Computed values

Task: estimate the DFT (r2SCAN) result for lithium trihydrogen selenite (#7).
Answer: root mean square displacement (RMSD) of Se along the crystallographic a axis at 298 K 0.111 Å, rms displacement of Se along the b axis at 298 K 0.104 Å, Se c-axis RMS displacement at 298 K 0.103 Å, root mean square displacement (RMSD) of O along the crystallographic a axis at 298 K 0.133 Å, rms displacement of O along the b axis at 298 K 0.137 Å and O c-axis RMS displacement at 298 K 0.124 Å

Task: estimate the r2SCAN+rVV10 result for K2ReI6 (P21/c).
Answer: root mean square displacement (RMSD) of I along the crystallographic a axis at 298 K 0.179 Å, rms displacement of I along the b axis at 298 K 0.181 Å and I c-axis RMS displacement at 298 K 0.176 Å

Q: What does DFT (r2SCAN) give for Ca2MgPtO6 (#14)?
A: The root mean square displacement (RMSD) of Ca along the crystallographic a axis at 298 K is 0.087 Å, the rms displacement of Ca along the b axis at 298 K is 0.082 Å, the Ca c-axis RMS displacement at 298 K is 0.087 Å, the root mean square displacement (RMSD) of Mg along the crystallographic a axis at 298 K is 0.073 Å, the rms displacement of Mg along the b axis at 298 K is 0.072 Å and the Mg c-axis RMS displacement at 298 K is 0.071 Å.

Q: What does r2SCAN+U give for CdZnCo2F8 (#65)?
A: The root mean square displacement (RMSD) of Cd along the crystallographic a axis at 298 K is 0.126 Å, the rms displacement of Cd along the b axis at 298 K is 0.085 Å, the Cd c-axis RMS displacement at 298 K is 0.079 Å, the root mean square displacement (RMSD) of Zn along the crystallographic a axis at 298 K is 0.101 Å, the rms displacement of Zn along the b axis at 298 K is 0.092 Å and the Zn c-axis RMS displacement at 298 K is 0.078 Å.

Q: What does DFT (r2SCAN) give for stannite-type copper zinc silicon selenide?
A: The Cu c-axis RMS displacement at 298 K is 0.126 Å, the Cu RMS displacement ⊥ c at 298 K is 0.126 Å, the Zn c-axis RMS displacement at 298 K is 0.117 Å, the Zn RMS displacement ⊥ c at 298 K is 0.112 Å, the Si c-axis RMS displacement at 298 K is 0.088 Å and the Si RMS displacement ⊥ c at 298 K is 0.088 Å.

Task: estimate the r2SCAN+rVV10 result for indium sesquiselenide (#109).
Answer: In c-axis RMS displacement at 298 K 0.156 Å, In RMS displacement ⊥ c at 298 K 0.157 Å, Se c-axis RMS displacement at 298 K 0.155 Å and Se RMS displacement ⊥ c at 298 K 0.190 Å